tetragonal Sc$_2$P$_3$N$_7$ [P$\bar{4}$2$_1$m, #113], negative charge carriers (e⁻) by r2SCAN + SOC → highest power factor over relaxation time (300 K) 4.4 ×10¹⁰ W/(m K² s), highest power factor over relaxation time (600 K) 9.8 ×10¹⁰ W/(m K² s), highest power factor over relaxation time (900 K) 13 ×10¹⁰ W/(m K² s)
rhombohedral CaHfO$_3$ [R$\bar{3}$c, #167], negative charge carriers (e⁻) by r2SCAN + SOC → highest power factor over relaxation time (with a coefficient of at least 100 microvolt per K, 300 K) 3.4 ×10¹⁰ W/(m K² s), highest power factor over relaxation time (with a coefficient of at least 100 microvolt per K, 600 K) 23 ×10¹⁰ W/(m K² s)
rhombohedral AuInO$_2$ [R$\bar{3}$m, #166], holes in the valence band by HSE06 + SOC → highest power factor over relaxation time (300 K) 50 ×10¹⁰ W/(m K² s), highest power factor over relaxation time (600 K) 110 ×10¹⁰ W/(m K² s), highest power factor over relaxation time (900 K) 140 ×10¹⁰ W/(m K² s)
monoclinic SrCuSbTe$_3$ [P2$_1$/m, #11], holes in the valence band by HSE06 + SOC → highest power factor over relaxation time (300 K) 12 ×10¹⁰ W/(m K² s), highest power factor over relaxation time (600 K) 17 ×10¹⁰ W/(m K² s), highest power factor over relaxation time (900 K) 20 ×10¹⁰ W/(m K² s)